Calculated properties

Crystal  Symmetry  Functional  Result
MgV2Si4O11HF  P1, #1  r2SCAN+U  unit cell volume (Z = 1) 233.0 Å³
sodium monouranate  Pbam, #55  DFT (r2SCAN)  unit cell volume (Z = 2) 193.4 Å³
CaRh4Si3  P4/mmm  DFT (r2SCAN)  unit cell volume (8 atoms) 125.9 Å³; volume per atom 15.74 Å³
Ga4ZnHg3Cs4Te12  C2/c, #15  DFT (r2SCAN)  unit cell volume 3677 Å³; number of formula units Z 4